Simulation summary

At the r2SCAN+D4 level, Bi3 Hf1 Rh3 Zr2 in Imm2 shows a cell volume V of 389.7 Å³, a number of formula units Z of 2 and a volume per atom of 21.65 Å³.
According to rev-vdW-DF2, Pt2 S1 Se3 Te4 Ti2 in P1 (remark: doubtful: it relaxed to a cell whose proportions differ from the given one's by over 8%) has a cell volume V (12 atoms) of 280.2 Å³.
According to HSE06, Cd1 O4 Zn3 in P-4m2 has a cell volume V of 103.3 Å³ and a number of formula units Z of 1.
According to MACE-MPA-0+D3(BJ) (machine-learned potential), O8 Sr2 Zr3 in C2/m has a cell volume V of 405.3 Å³, a number of atoms in the cell of 26 and a volume per atom of 15.59 Å³.